Formula  Space group  Functional  Remark  net spin moment [μB/atom]
SrNi$_{2}$Rh intermetallic  R-3m, No. 166  r2SCAN  -  0.2
barium europium zinc telluride BaEuZnTe$_{3}$  Cmcm, No. 63  r2SCAN+rVV10  -  1.2
orthorhombic Ca$_{3}$Mn$_{2}$O$_{7}$  Cmc2$_{1}$, No. 36  r2SCAN+U  -  0.0
(NH$_{4}$)$_{2}$ReF$_{6}$  P-3m1, No. 164  r2SCAN+rVV10  -  0.0
gallium molybdenum oxide GaMo$_{3}$O$_{6}$  R-3, No. 148  r2SCAN  -  0.0
TiFe$_{2}$Zn intermetallic  P4/mmm, No. 123  HSE06  doubtful  0.8
YbU(PO$_{4}$)$_{2}$  C2, No. 5  r2SCAN+U  -  0.0
nickel aluminum germanide Ni$_{12}$Al$_{3}$Ge  P4/mmm, No. 123  r2SCAN  -  0.2
RbCeGeS$_{4}$  P2$_{1}$/m, No. 11  r2SCAN+rVV10  -  0.0
CsSc(SeO$_{3}$)$_{2}$  Pnma, No. 62  r2SCAN+rVV10  -  0.0
Sc5HfCo6  Cmmm  r2SCAN  -  0.2
TiRhIrIn intermetallic  F-43m, No. 216  r2SCAN  -  0.2